{"compound": "ScWC2", "space_group": "P6_3/mmc", "system": "wavelength: 633, thickness: 10", "method": "r2SCAN, for the best-conducting or the mean polarisation", "remark": "above a zero of ε1 at 1.06 eV that is too damped to count", "first plasmon energy E_p (best-conducting or mean polarisation) [eV]": 17.12}
{"compound": "Mg3PtSn", "space_group": "C2/m", "method": "r2SCAN", "atomic volume [Å3/atom]": 20.8}